Experimentally, LiB3O5 (Pna21) has a band gap of 7.75 eV (298 K, direct). According to r²SCAN+rVV10, LiB3O5 (space group I-42d) has a calculated smallest direct gap of 6.27 eV.
According to hybrid DFT (HSE06), InOBr (space group Pmmn) has a calculated smallest direct gap of 3.36 eV.
According to hybrid DFT (HSE06), LuNbO4 (space group I41/amd) has a calculated smallest direct gap of 5.74 eV, a mass per unit volume of 6.52 g/cm3 and a formation energy with respect to competing phases of 110 meV/atom.
At the hybrid DFT (HSE06) level, InSbF₆ (space group #148) shows a calculated smallest direct gap of 4.25 eV.
According to hybrid DFT (HSE06), Na2TlTaSe4 (space group Fmm2) has a calculated smallest direct gap of 2.60 eV.
According to hybrid DFT (HSE06), CsLi₂O₃H₃ (space group #11) has a calculated smallest direct gap of 6.15 eV.
At the hybrid DFT (HSE06) level, CdBr₂F₈ (space group #124) shows a calculated smallest direct gap of 4.19 eV.
At the r²SCAN+U level, TiMnO₄ (space group #65) shows a calculated smallest direct gap of 1.25 eV.
At the r²SCAN+rVV10 level, SrRbCs₃Cl₆ (space group #167) shows a calculated smallest direct gap of 5.67 eV.
According to hybrid DFT (HSE06), ZnSrGeO₄ (space group #82) has a calculated smallest direct gap of 4.77 eV, a mass per unit volume of 4.71 g/cm3 and a formation energy with respect to competing phases of 62 meV/atom.
According to DFT (r2SCAN), Ba₁₂Cl₅F₁₉ (space group #189) has a calculated smallest direct gap of 6.56 eV.
According to r²SCAN+rVV10, Zn₂P₂S₆ (space group #12) has a calculated smallest direct gap of 2.82 eV.